First-principles data

Q: What does r2SCAN+U give for LiFeAs2O7 in C2?
A: The vibrational contribution to the entropy at 50 K is 16 J/(mol K), the vibrational contribution to the entropy at 100 K is 55 J/(mol K), the vibrational contribution to the entropy at 200 K is 139 J/(mol K), the vibrational contribution to the entropy at 298 K is 209 J/(mol K), the vibrational contribution to the entropy at 600 K is 367 J/(mol K) and the vibrational contribution to the entropy at 1000 K is 499 J/(mol K).

Task: estimate the r2SCAN result for SnF4 in I41/a.
Answer: vibrational contribution to the entropy at 50 K 7.0 J/(mol K), vibrational contribution to the entropy at 100 K 25.0 J/(mol K), vibrational contribution to the entropy at 200 K 67.0 J/(mol K), vibrational contribution to the entropy at 298 K 103.5 J/(mol K), vibrational contribution to the entropy at 600 K 181.0 J/(mol K) and vibrational contribution to the entropy at 1000 K 242.5 J/(mol K)
In the lab, SnF4 (I4/mmm) shows a standard entropy of 115 J/(mol K) (298.15 K).